{"compound": "Mg2P4SiSn", "space_group": "#82", "system": "substitutional Sb impurity at the Sn site, Δμ at the growth limit of lowest defect ΔH_f", "method": "r2SCAN with HSE06 band edges", "E_f(q = +1, E_F = E_VBM) [eV]": -0.20, "E_f(q = 0, E_F = E_VBM) [eV]": 1.49, "E_f(q = -1, E_F = E_VBM) [eV]": 3.59}
{"compound": "sinoite (N2OSi2)", "system": "substitutional B impurity at the Si site, Δμ at the growth limit of lowest defect ΔH_f", "method": "r2SCAN with HSE06 band edges", "remark": "further charges may be stable", "E_f(q = 0, E_F = E_VBM) [eV]": 3.15, "E_f(q = -1, E_F = E_VBM) [eV]": 4.84}
{"compound": "BiGaTe", "space_group": "#8", "system": "substitutional F impurity at the Te site, Wyckoff site 2a, (x, y, z) = (0.25, 0, 0.68), atomic chemical potentials minimizing the defect formation energy", "method": "r2SCAN+rVV10 with HSE06 band edges", "E_f(q = +1, E_F = E_VBM) [eV]": 0.88, "E_f(q = 0, E_F = E_VBM) [eV]": 1.74, "E_f(q = -1, E_F = E_VBM) [eV]": 2.27}
{"compound": "CdInPSe", "space_group": "#160", "system": "vacant P site, Δμ at the growth limit of lowest defect ΔH_f", "method": "r2SCAN+rVV10 with HSE06 band edges", "remark": "further charges may be stable", "E_f(q = +3, E_F = E_VBM) [eV]": 0.62, "E_f(q = +2, E_F = E_VBM) [eV]": 1.20, "E_f(q = +1, E_F = E_VBM) [eV]": 1.25, "E_f(q = 0, E_F = E_VBM) [eV]": 2.17, "E_f(q = -1, E_F = E_VBM) [eV]": 3.08, "E_f(q = -2, E_F = E_VBM) [eV]": 4.99}
{"compound": "tetragonal O2Zr", "system": "substitutional Ru impurity at the Zr site, Δμ at the growth limit of lowest defect ΔH_f", "method": "r2SCAN with HSE06 band edges", "remark": "further charges may be stable", "E_f(q = -4, E_F = E_VBM) [eV]": 17.68}
{"compound": "Ruddlesden-Popper O4Sr2Ti", "space_group": "#139", "system": "Sr self-interstitial, Δμ at the growth limit of lowest defect ΔH_f", "method": "r2SCAN with HSE06 band edges", "remark": "further charges may be stable", "E_f(q = +2, E_F = E_VBM) [eV]": -2.96, "E_f(q = 0, E_F = E_VBM) [eV]": 4.06}
{"compound": "Nb2Pd3Se8", "space_group": "Pbam", "system": "Ti on Nb's site, in the growth that favours it most", "method": "r2SCAN with HSE06 band edges", "E_f(q = 0, E_F = E_VBM) [eV]": 0.70, "E_f(q = -1, E_F = E_VBM) [eV]": 0.80}
{"compound": "BRbS3", "space_group": "#14", "system": "H interstitial defect, Δμ at the growth limit of lowest defect ΔH_f", "method": "r2SCAN with HSE06 band edges", "E_f(q = +1, E_F = E_VBM) [eV]": 0.49, "E_f(q = 0, E_F = E_VBM) [eV]": 1.31, "E_f(q = -1, E_F = E_VBM) [eV]": 2.89}